DFT results

According to HSE06, RhLiO2 in I4_1/amd (carriers: holes) has a minimum effective mass of holes over all directions at the HSE06 level of 1.41 mₑ, an assured valence-band density of states effective mass at the HSE06 level of 4.50 mₑ, a HSE06 hole complexity factor of 3.9, an assured p-type complexity factor at the HSE06 level of 3.7 and a min[E_VB1(k) − E_VB2(k)] for the top two valence bands near the VBM (HSE06) of 0.00 eV.

According to r2SCAN, Zn2IrSr2 in C2/m has a L* value of 78, a redness (a*) of -3, a b* value of 1 and a C* (CIELAB color) of 3.

According to r2SCAN+U, Fe2ZnBa2F14 in Pc has a hull distance of 57 meV per atom and a ρ of 4.58 g/cm^3.

According to r2SCAN+rVV10, KNaCa2Br6 in R3 has a hull distance of 31 meV per atom, an E_coh of 3.66 eV atom⁻¹ and a ρ of 3.18 g/cm^3.

When NdBO3 (Pnma) is measured, the refractive index is 1.903 (at 589 nm, greatest principal value). According to HSE06, triclinic neodymium borate has a high-frequency dielectric constant ε∞ of 3.30, a real part of the refractive index of 1.82, a birefringence Δn of 0.124, a reflectance R (hν < Eg) of 0.084 and a high-frequency polarizability α∞ of 6.34 Å³ per formula unit.

According to r2SCAN+rVV10, NaCs2As7 in P2_1/c has an energy separation ΔE to the next valence band of 0.07 eV.

At the r2SCAN level, the neutral Sc vacancy (VSc) in AgPd2Sc in P4/mmm (simulation box of 32 atoms) shows an avg. 1NN radial relaxation around the defect (+ outward, − inward) of -0.019 Å and a maximum host-atom displacement Δr_max of 0.083 Å.

At the HSE06 level, Na3ScF6 in P21/c shows a calculated band-gap energy of 9.48 eV.

According to r2SCAN, La3Ga in Pm-3m has a mean atoms-in-molecules (AIM) charge on La of 0.55 e and a mean atoms-in-molecules (AIM) charge on Ga of -1.65 e.

At the r2SCAN level, Ga8Zn2Ag in P-1 shows a Ga 4p orbital occupancy per atom of 2.1 and a band center ε_4p − EF of occupied Ga states of -4.00 eV.

At the r2SCAN+D3(BJ)-ATM level, Zn2BeS3 in Imm2 shows a lowest optical phonon frequency at Γ (imaginary shown as negative) of 94.03 1/cm, a one-third of the trace of the high-frequency dielectric tensor of 5.300 and a long-wavelength index of refraction (isotropic average) of 2.302.

According to r2SCAN, L10 manganese aluminum (600 K) has a median mean free path of heat-carrying phonons of 9.6 nm, a median vg of heat-carrying phonons of 3.4 km/s and a median relaxation time τ of the heat carriers of 2.9 ps.

At the r2SCAN level, GaCo3Mg2 in R-3m (-1% equibiaxial strain in (0001)) shows a lowest optical phonon frequency at Γ (imaginary shown as negative) of 146.7 1/cm.

According to HSE06, the (100) face of GaIn2Zr in I4/mmm (4.1 Å thick layer) has an electron work function of 3.85 eV.

According to r2SCAN, Mg2RhB6 in Pbam has a bulk modulus of 193 GPa.

According to r2SCAN, the (101) face of Co2TiScSi2 in P2_1/m has a ΔE_ads of undissociated N2 at the r²SCAN level of -1.27 eV.

At the HSE06 level, W2MgCaO8 in C2/m shows a mean atomic volume of 15.2 Å³ per atom.

At the r2SCAN+rVV10 level, non-crystalline zinc tin aluminum indium oxide (Sn/(Zn+Sn+Al+In) = 0.23, Al/(Zn+Sn+Al+In) = 0.21, In/(Zn+Sn+Al+In) = 0.16) (remark: a learned potential made the glass) shows an electronic dielectric constant εel of 3.93 and an ε(0) of 13.9.

At the r2SCAN with HSE06 band edges level, a N-on-O substitution (NO) in tetragonal lanthanum oxide fluoride shows a (0/-) CTL above the VBM of 2.19 eV and a (0/-) CTL below the CBM of 4.17 eV.

At the r2SCAN level, LaMgB3O7 in Cmme shows a mean atomic volume of 9.1 Å³ per atom.

At the r2SCAN + spin-orbit coupling level, holes in the valence band of In2SiTe in I-42d (remark: The undoped crystal's own electrons and holes change the coefficient by 10 μV/K or more up to 10¹⁸ per cm³ at 900 K, and the second set's often at heavier doping and lower temperature too. Those values hang on the gap, and on giving electrons and holes the same relaxation time. r2SCAN usually makes a gap too narrow. HSE06 gives these bands a gap of 0.98 eV) shows a thermopower S with 1e+18 carriers/cm³ at 300 K of 396 uV/K, a thermopower S with 1e+19 carriers/cm³ at 300 K of 229 uV/K, a thermopower S with 1e+20 carriers/cm³ at 300 K of 106 uV/K and a thermopower S with 1e+21 carriers/cm³ at 300 K of 38 uV/K.

At the PET-MAD-S 1.6 (machine-learned potential) level, Ga2InPtLa in P4/nmm shows a heat of formation of -0.87 eV atom⁻¹.

According to PET-OMat-S (machine-learned potential), Ga2IrSc in Cmcm (+3% axial strain in the [010] direction) has a strain energy Es of 5.518 meV per atom and a tension-positive uniaxial stress of 3.434 GPa.

At the r2SCAN + spin-orbit coupling level, C8H4MnO4 in P2/c shows a magnetocrystalline anisotropy K of 0.071 MJ/m³ and an E_MAE of 0.076 meV per magnetic atom.